Simulation summary

MgTaCu4 (space group No. 216) by r2SCAN => volume of the unit cell (24 atoms) 325.0 Å³
Ba2GaGeAs (space group No. 11) by r2SCAN+rVV10 => cell volume 331.4 Å³, number of formula units Z 2
Pd3Al (space group No. 127) by vdW-DF3-opt2 => cell volume V (Z = 2) 117.2 Å³, volume per atom 14.65 Å³
Mn3Co2O5 (space group No. 166) by rigid-ion Morse (force field) => cell volume (hexagonal axes) 311.1 Å³, number of atoms in the cell 30